1. Cs2Li3In3O7 (P31m, No. 157): r2SCAN magnetic moment 0.00 μB/formula unit
2. Cs2Rb5CuF9 (C2/m, No. 12): r2SCAN total magnetic moment 0.00 μB per formula unit
3. MnS2 (P-3m1, No. 164): HSE06 (remark: other calculations of this phase find no net moment) total moment μ_tot 3.0 μB per formula unit
4. Nb4Au2TlCN (R3m, No. 160): r2SCAN magnetic moment per formula unit 0.00 μB
5. Ca3N2 (Pbcn, No. 60): r2SCAN net moment per formula unit 0.00 μB
6. Fe2Pt3Ni (P4/mmm, No. 123): v2-sregTM total spin moment 7.78 μB/formula unit
7. BaSrIr (P2_1/m, No. 11): vdW-DF-cx total magnetic moment 0.00 μB per formula unit
8. KBaHfTaO6 (F-43m, No. 216): r2SCAN net moment 0.00 μB/formula unit
9. N2S5O7 (P1, No. 1): r2SCAN+D4 total spin moment per formula unit 0.00 μB
10. Rb2TaOF5 (I4, No. 79): r2SCAN+rVV10 magnetic moment per formula unit 0.00 μB
11. Bi2MgSnO6 (R3): r2SCAN+rVV10 net moment 0.00 μB/formula unit
12. Nb2Mo2O11 (C2, No. 5): r2SCAN+rVV10 total magnetic moment per formula unit 0.00 μB
13. MFM-300(V(III)) (C16H8O10V2): r2SCAN+rVV10 total magnetic moment 0.00 μB/formula unit
14. BiAlSe2 (R-3m, No. 166): r2SCAN total spin moment per formula unit 0.00 μB
15. YHgTc2O8 (P-3m1, No. 164): r2SCAN+rVV10 net magnetic moment 1.00 μB per formula unit
16. V6ReTc (I4/mmm, No. 139): r2SCAN total magnetic moment 0.00 μB/formula unit
17. PdIr2O6 (P321, No. 150): r2SCAN magnetic moment 0.00 μB per formula unit
18. LiMg2Si (Fm-3m): PBE total magnetic moment per formula unit 0.00 μB
19. Ti2Co7 (Fmmm, No. 69): r2SCAN (remark: doubtful) net magnetic moment 9.46 μB per formula unit
20. UNi2P2O10 (P-1, No. 2): HISS total moment μ_tot 0.00 μB per formula unit
21. UPtIn (P-62m): PBEsol (remark: other calculations of this phase find no net moment) net moment per formula unit 2.16 μB
22. W9InAs2 (P4/mmm): r2SCAN total magnetic moment 0.00 μB/formula unit
23. LiCu2F6 (P321, No. 150): LAK (remark: another spin order may be lower) net moment per formula unit 3.00 μB
24. MnFe4Sb12 (Im-3): r2SCAN (remark: the magnetic order is undecided) magnetic moment 8.90 μB/formula unit